Q: What does HSE06 give for MgMo2O4 (Fd-3m)?
A: The heat of formation is -1.98 eV atom⁻¹.

Task: estimate the r²SCAN result for GaIn₂N₂As (P3m1, #156).
Answer: heat of formation -0.08 eV atom⁻¹

Task: estimate the r²SCAN result for MnNaKCl₆ (P312, #149).
Answer: heat of formation -1.61 eV atom⁻¹

Q: What does r²SCAN give for Al₃ZnGeN₅ (P1, #1)?
A: The heat of formation is -1.07 eV atom⁻¹.

Task: estimate the rVV10 result for NiCo₃Se₂S₆ (C2/m, #12).
Answer: heat of formation -0.39 eV atom⁻¹

Task: estimate the r²SCAN result for Zn₃Ca₂S₃Te₂ (R3m, #160).
Answer: heat of formation -1.21 eV atom⁻¹

Q: What does r²SCAN give for a random alloy of NbVCAs (P63/mmc)?
A: The heat of formation is -0.65 eV atom⁻¹.

Q: What does GGA-PBEsol give for Zn₃BeTeS₃ (Cm, #8)?
A: The heat of formation is -0.72 eV atom⁻¹.

Q: What does r²SCAN+rVV10 give for C18H12N6 (P-1)?
A: The heat of formation is 0.06 eV atom⁻¹.

Q: What does r²SCAN+rVV10 give for P₂TeSe₂ (C2/m, #12)?
A: The heat of formation is 0.05 eV atom⁻¹.

Task: estimate the r²SCAN result for OsP4 (C2221).
Answer: heat of formation -0.43 eV atom⁻¹

Task: estimate the r²SCAN+rVV10 result for C₈H₁₆BrCoN₄O₅ (P2₁/m, #11).
Answer: heat of formation -0.30 eV atom⁻¹

Q: What does SevenNet-l3i5 (machine-learned potential) give for ZrHf₂N₄ (C2/m, #12)?
A: The heat of formation is -1.67 eV atom⁻¹.

Task: estimate the PET-OMat-S (machine-learned potential) result for Au₄LaSb (F-43m, #216).
Answer: heat of formation -0.48 eV atom⁻¹

Task: estimate the r²SCAN result for AlNi₁₂Co₃ (P4/mmm, #123).
Answer: heat of formation -0.09 eV atom⁻¹

Task: estimate the r²SCAN+rVV10 result for C₁₄H₁₄N₄S₄ (P-1, #2) (remark: doubtful: it includes the strain energy of another functional's geometry).
Answer: heat of formation 0.02 eV atom⁻¹

Task: estimate the mBEEF result for Bi₂Ca₂Sr₃O₂ (P-4m2, #115).
Answer: heat of formation -1.85 eV atom⁻¹

Q: What does r²SCAN give for Ni₄LaKAs₄ (P4/mmm, #123)?
A: The heat of formation is -0.65 eV atom⁻¹.

Task: estimate the GGA-PBEsol result for Hg₂CdS₃ (Imm2, #44).
Answer: heat of formation -0.35 eV atom⁻¹

Q: What does PET-OMat-S (machine-learned potential) give for Au₃Ti₂ (Cmcm, #63)?
A: The heat of formation is -0.42 eV atom⁻¹.

Task: estimate the MACE-MPA-0 (machine-learned potential) result for Ga4BNP4 (R3m).
Answer: heat of formation -0.19 eV atom⁻¹

Q: What does SCAN give for SnCdSr₄P₂As₂ (Pm, #6) (remark: doubtful: it includes the strain energy of another functional's geometry)?
A: The heat of formation is -0.96 eV atom⁻¹.

Task: estimate the r²SCAN result for CsSn (P-43n).
Answer: heat of formation -0.42 eV atom⁻¹

Q: What does r²SCAN give for Co₂Fe (C2/m, #12)?
A: The heat of formation is -0.11 eV atom⁻¹.